Simulation summary

Task: estimate the HSE06 + spin-orbit coupling result for p-type carriers in hexagonal Li2B10H10 (P6422) (remark: The holes are so heavy that they may hop rather than move in bands, which the calculation assumes).
Answer: S at carrier concentration 1e+18 cm⁻³ and T = 600 K 879 μV/K, S at carrier concentration 1e+19 cm⁻³ and T = 600 K 680 μV/K, S at carrier concentration 1e+20 cm⁻³ and T = 600 K 482 μV/K and S at carrier concentration 1e+21 cm⁻³ and T = 600 K 288 μV/K

Q: What does r2SCAN + spin-orbit coupling give for holes in Na2PdC2 (P-3m1) (remark: The undoped crystal's own electrons and holes change the coefficient by 10 μV/K or more up to 10¹⁹ per cm³ at 900 K, and the second set's often at heavier doping and lower temperature too. Those values hang on the gap, and on giving electrons and holes the same relaxation time. r2SCAN usually makes a gap too narrow. HSE06 gives these bands a gap of 1.49 eV)?
A: The S at carrier concentration 1e+18 cm⁻³ and T = 600 K is 768 μV/K, the S at carrier concentration 1e+19 cm⁻³ and T = 600 K is 571 μV/K, the S at carrier concentration 1e+20 cm⁻³ and T = 600 K is 375 μV/K and the S at carrier concentration 1e+21 cm⁻³ and T = 600 K is 193 μV/K.

Q: What does HSE06 + spin-orbit coupling give for p-type carriers in tetragonal magnesium mercury cadmium selenide (MgHg2Cd2Se5) (I-4m2)?
A: The S at carrier concentration 1e+18 cm⁻³ and T = 600 K is 605 μV/K, the S at carrier concentration 1e+19 cm⁻³ and T = 600 K is 408 μV/K, the S at carrier concentration 1e+20 cm⁻³ and T = 600 K is 223 μV/K and the S at carrier concentration 1e+21 cm⁻³ and T = 600 K is 74 μV/K.

Task: estimate the HSE06 + spin-orbit coupling result for electrons in x-Ca2SiO4 (P21/c).
Answer: S at carrier concentration 1e+18 cm⁻³ and T = 600 K -495 μV/K, S at carrier concentration 1e+19 cm⁻³ and T = 600 K -299 μV/K and S at carrier concentration 1e+20 cm⁻³ and T = 600 K -127 μV/K

Q: What does HSE06 + spin-orbit coupling give for p-type carriers in tetragonal thallium aluminum selenide (TlAlSe2) (I4/mcm)?
A: The S at carrier concentration 1e+18 cm⁻³ and T = 600 K is 579 μV/K, the S at carrier concentration 1e+19 cm⁻³ and T = 600 K is 382 μV/K, the S at carrier concentration 1e+20 cm⁻³ and T = 600 K is 190 μV/K and the S at carrier concentration 1e+21 cm⁻³ and T = 600 K is 46 μV/K.

Task: estimate the r2SCAN + spin-orbit coupling result for n-type carriers in A-type Pr2O3 (P-3m1).
Answer: S at carrier concentration 1e+18 cm⁻³ and T = 600 K -621 μV/K, S at carrier concentration 1e+19 cm⁻³ and T = 600 K -423 μV/K, S at carrier concentration 1e+20 cm⁻³ and T = 600 K -233 μV/K and S at carrier concentration 1e+21 cm⁻³ and T = 600 K -100 μV/K

Q: What does HSE06 + spin-orbit coupling give for p-type carriers in monoclinic Cd5B3O9F (Cm) (remark: The holes are so heavy that they may hop rather than move in bands, which the calculation assumes)?
A: The S at carrier concentration 1e+18 cm⁻³ and T = 600 K is 817 μV/K, the S at carrier concentration 1e+19 cm⁻³ and T = 600 K is 618 μV/K, the S at carrier concentration 1e+20 cm⁻³ and T = 600 K is 420 μV/K and the S at carrier concentration 1e+21 cm⁻³ and T = 600 K is 221 μV/K.

Q: What does r2SCAN + spin-orbit coupling give for holes in ZrSe3 (P21/m) (remark: The undoped crystal's own electrons and holes change the coefficient by 10 μV/K or more up to 10¹⁸ per cm³ at 600 K and up to 10¹⁹ at 900 K, and the second set's often at heavier doping and lower temperature too. Those values, of which some even have their sign reversed, hang on the gap, and on giving electrons and holes the same relaxation time. r2SCAN usually makes a gap too narrow. HSE06 gives these bands a gap of 0.93 eV)?
A: The S at carrier concentration 1e+18 cm⁻³ and T = 600 K is 207 μV/K, the S at carrier concentration 1e+19 cm⁻³ and T = 600 K is 403 μV/K, the S at carrier concentration 1e+20 cm⁻³ and T = 600 K is 219 μV/K and the S at carrier concentration 1e+21 cm⁻³ and T = 600 K is 73 μV/K.